Computed values

compound & space group & functional & states at the Fermi level [per eV per atom] \\
\hline
tetragonal SrLa$_2$SnN & P4/mmm & r2SCAN+rVV10 & 0.44 \\
RuPt3 & P4/mmm & DFT-r2SCAN & 1.19 \\
Y4ZnN2S & P-6m2 & DFT-r2SCAN & 0.28 \\
Sc3Mg12Ag & P4/mmm & DFT-r2SCAN & 0.55 \\
orthorhombic Y$_4$Rh$_3$Si & Pmm2 & DFT-r2SCAN & 0.52 \\
monoclinic Hf$_2$Ni$_5$Cu$_2$ & C2/m & DFT-r2SCAN & 0.55 \\
cubic Y$_6$Mg$_{23}$Au & Fm$\bar{3}$m & DFT-r2SCAN & 0.75 \\
monoclinic TiVMn$_2$As$_4$ & P2/m & DFT-r2SCAN & 0.47 \\
VRh & P4/mmm & DFT-r2SCAN & 1.04 \\
Sc2Ag8Zn & C2/m & DFT-r2SCAN & 0.39 \\
Pd5Pt6Cu & Immm & DFT-r2SCAN & 1.61 \\
tetragonal Zr$_2$AgAl$_2$ & P4/mbm & DFT-r2SCAN & 0.33 \\
monoclinic Mg$_2$CrTiN$_4$ & P2/m & DFT-r2SCAN & 0.16 \\
orthorhombic Mg$_2$NiPdAs$_2$ & Ibam & DFT-r2SCAN & 0.38 \\
orthorhombic Pt$_2$Te & Cmcm & r2SCAN+rVV10 & 0.64 \\
tetragonal AgZn$_4$Ga$_4$ & I4/mmm & DFT-r2SCAN & 0.29 \\